Compound  Symmetry  System  measured  Functional  Theoretical band gap [eV]
HgAg2SeBr2  Cmc2_1, #36  -  -  HSE06 hybrid DFT  2.10
LaNi2Ga  R-3m  (11-20) surface, 12.4 Å film  -  r²SCAN+rVV10  0.00
Co3Ge2  R-3m  -  -  DFT (PBEsol)  0.00
BN  P6_3/mmc, #194  -  band gap 6.0 eV (hexagonal (α-BN), approximate)  HSE06+D3  4.86
Ta3Se2  I4/mmm  -  -  r2SCAN meta-GGA  0.00
La2CuZn4Ga3  P-4m2  -  -  r2SCAN meta-GGA  0.00
TiMnF6  Fm-3m, #225  -0.5% biaxial strain in the (111) plane  -  DD-r²SCANH  5.75
Th3GeSe2  Immm  -  -  HSE06 hybrid DFT  0.00